DFT results

Zr₄Pd₃Au (space group Pm)
functional: r2SCAN
ΔE_hull: 21 meV atom⁻¹
cohesion energy: 5.45 eV atom⁻¹
electronic density of states at the Fermi level N(EF): 0.93 per eV per atom
bare electronic specific heat coefficient γ: 17.52 mJ/(mol K²)
ρ: 9.45 g/cm3
energy of formation including the spin-orbit interaction: -0.654 eV atom⁻¹

Sr₄Pd₃Ag (space group Pmm2)
functional: r2SCAN
ΔE_hull: 0.0 meV atom⁻¹
cohesion energy: 3.33 eV atom⁻¹
electronic density of states at the Fermi level N(EF): 0.35 per eV per atom
bare electronic specific heat coefficient γ: 6.64 mJ/(mol K²)
ρ: 5.73 g/cm3

melt-quenched amorphous AlSiOxNy (Al:Si = 90:10, O:N = 73:27)
functional: r²SCAN+rVV10
remark: a learned potential made the glass
vibrational entropy S_vib at 300 K: 1.50 k_B per atom
ZPE: 94.1 meV atom⁻¹

HfCrB₂ (space group Amm2)
functional: r2SCAN
ΔE_hull: 227 meV atom⁻¹
cohesion energy: 6.13 eV atom⁻¹
electronic density of states at the Fermi level N(EF): 0.07 per eV per atom
bare electronic specific heat coefficient γ: 0.68 mJ/(mol K²)
ρ: 9.97 g/cm3
energy of formation including the spin-orbit interaction: -0.579 eV atom⁻¹

LiBa₃PtO₆ (space group R3̄c)
functional: r2SCAN
ΔE_hull: 0.0 meV atom⁻¹
cohesion energy: 4.93 eV atom⁻¹
electronic density of states at the Fermi level N(EF): 0.59 per eV per atom
bare electronic specific heat coefficient γ: 15.4 mJ/(mol K²)
ρ: 6.91 g/cm3
energy of formation including the spin-orbit interaction: -2.188 eV atom⁻¹

DyBe₁₃ (space group Fm3̄c)
functional: r2SCAN
ΔE_hull: 0.0 meV atom⁻¹
electronic density of states at the Fermi level N(EF): 0.17 per eV per atom
bare electronic specific heat coefficient γ: 5.7 mJ/(mol K²)
ρ: 3.52 g/cm3
measured: density 3.459 g/cm³ (X-ray density)

SrIrGe₃ (space group I4mm)
functional: r2SCAN
ΔE_hull: 0.0 meV atom⁻¹
cohesion energy: 4.69 eV atom⁻¹
electronic density of states at the Fermi level N(EF): 0.32 per eV per atom
bare electronic specific heat coefficient γ: 3.75 mJ/(mol K²)
ρ: 8.16 g/cm3
energy of formation including the spin-orbit interaction: -0.570 eV atom⁻¹

Ba₂AgAu₄In₃ (space group P4̄m2)
functional: r2SCAN
ΔE_hull: 35 meV atom⁻¹
cohesion energy: 3.36 eV atom⁻¹
electronic density of states at the Fermi level N(EF): 0.50 per eV per atom
bare electronic specific heat coefficient γ: 11.9 mJ/(mol K²)
ρ: 9.65 g/cm3
energy of formation including the spin-orbit interaction: -0.586 eV atom⁻¹

Co₂RhIr₉ (space group P4/mmm)
functional: r2SCAN
ΔE_hull: 35 meV atom⁻¹
cohesion energy: 6.56 eV atom⁻¹
electronic density of states at the Fermi level N(EF): 0.91 per eV per atom
bare electronic specific heat coefficient γ: 25.7 mJ/(mol K²)
ρ: 19.67 g/cm3
energy of formation including the spin-orbit interaction: 0.014 eV atom⁻¹

La₈Rh₃Au₃N (space group R3̄m)
functional: r2SCAN
ΔE_hull: 83 meV atom⁻¹
cohesion energy: 5.01 eV atom⁻¹
electronic density of states at the Fermi level N(EF): 0.55 per eV per atom
bare electronic specific heat coefficient γ: 19.4 mJ/(mol K²)
ρ: 7.85 g/cm3
energy of formation including the spin-orbit interaction: -0.827 eV atom⁻¹

Co₅PtS₈ (space group F4̄3m)
functional: r2SCAN
ΔE_hull: 51 meV atom⁻¹
cohesion energy: 4.27 eV atom⁻¹
electronic density of states at the Fermi level N(EF): 0.36 per eV per atom
bare electronic specific heat coefficient γ: 11.8 mJ/(mol K²)
ρ: 5.84 g/cm3
energy of formation including the spin-orbit interaction: -0.482 eV atom⁻¹

Y4NpP5 (space group Immm)
functional: r2SCAN
ΔE_hull: 0.0 meV atom⁻¹
cohesion energy: 5.58 eV atom⁻¹
electronic density of states at the Fermi level N(EF): 0.11 per eV per atom
bare electronic specific heat coefficient γ: 2.6 mJ/(mol K²)
ρ: 5.37 g/cm3
energy of formation including the spin-orbit interaction: -1.799 eV atom⁻¹

hexagonal ErPdAl
functional: r2SCAN
ΔE_hull: 13 meV atom⁻¹
electronic density of states at the Fermi level N(EF): 0.63 per eV per atom
bare electronic specific heat coefficient γ: 4.47 mJ/(mol K²)
ρ: 8.62 g/cm3

YTi₄N₆ (space group Cmcm)
functional: PBEsol+DMFT at 600 K with a fixed double counting
magnetic-ion character at the poorer band edge in DMFT, set to 0 if gapless or if a wide band determines the gap: 0.00 %
electronic heat capacity coefficient by DMFT: 4.77 mJ/(mol K²)

Ag₂InAl₂ (space group P4/mbm)
functional: r2SCAN
ΔE_hull: 111 meV atom⁻¹
cohesion energy: 3.00 eV atom⁻¹
electronic density of states at the Fermi level N(EF): 0.28 per eV per atom
bare electronic specific heat coefficient γ: 3.30 mJ/(mol K²)
ρ: 6.76 g/cm3

V5S4 (space group I4/m), +0.5% uniaxial strain along [001]
functional: PBEsol+DMFT
Sommerfeld coefficient γ: 19.350 mJ/(mol K²)

Cs₂Be₂F₇ (space group C2/m)
functional: r2SCAN
ΔE_hull: 59 meV atom⁻¹
cohesion energy: 4.39 eV atom⁻¹
electronic density of states at the Fermi level N(EF): 0.12 per eV per atom
bare electronic specific heat coefficient γ: 3.1 mJ/(mol K²)
ρ: 3.73 g/cm3

Pd₂PtAu₂ (space group C2/m)
functional: r2SCAN
ΔE_hull: 96 meV atom⁻¹
cohesion energy: 4.14 eV atom⁻¹
electronic density of states at the Fermi level N(EF): 0.99 per eV per atom
bare electronic specific heat coefficient γ: 11.65 mJ/(mol K²)
ρ: 16.48 g/cm3
energy of formation including the spin-orbit interaction: -0.003 eV atom⁻¹

Ba₂PdH₄ (space group Pnma)
functional: r2SCAN
constant-volume heat capacity (Cv, 50 K): 47.6 J/(mol K)
constant-volume heat capacity (Cv, 100 K): 69.3 J/(mol K)
constant-volume heat capacity (Cv, 200 K): 98.0 J/(mol K)
constant-volume heat capacity (Cv, 298 K): 118.3 J/(mol K)
constant-volume heat capacity (Cv, 600 K): 149.8 J/(mol K)
constant-volume heat capacity (Cv, 1000 K): 163.8 J/(mol K)

Y10RhAl3 (space group P63/mmc)
functional: r2SCAN
ΔE_hull: 2 meV atom⁻¹
cohesion energy: 4.47 eV atom⁻¹
electronic density of states at the Fermi level N(EF): 0.89 per eV per atom
bare electronic specific heat coefficient γ: 29.4 mJ/(mol K²)
ρ: 4.61 g/cm3

Cu5Sn4 with Pt on 7 of 15 Cu sites and Al on 1 of 12 Sn sites
functional: r2SCAN
excess volume relative to the pure elements: -6.26 %
ΔHf: -0.3804 eV/atom
energy relative to competing phases: 0.0428 eV/atom

NiPt (space group Amm2)
functional: PBEsol+DMFT
Sommerfeld coefficient γ: 19.988 mJ/(mol K²)
measured: Pt0.5Ni0.5 (alloy, disordered fcc, Fm-3m): Sommerfeld coefficient 12.81 mJ/(mol K²) (polycrystal, disordered, low-temperature specific heat)

LaTiGe3 (space group P63/mmc)
functional: r2SCAN
vibrational entropy at 50 K: 15.0 J/(mol K)
vibrational entropy at 100 K: 54.5 J/(mol K)
vibrational entropy at 200 K: 121.5 J/(mol K)
vibrational entropy at 298 K: 167.0 J/(mol K)
vibrational entropy at 600 K: 251.5 J/(mol K)
vibrational entropy at 1000 K: 314.5 J/(mol K)

a-B₉Co₁Cu₁Fe₇₄Si₁₃Zr₂
functional: r2SCAN
remark: a learned potential made the glass
vibrational entropy S_vib at 300 K: 3.21 k_B per atom
ZPE: 44.4 meV atom⁻¹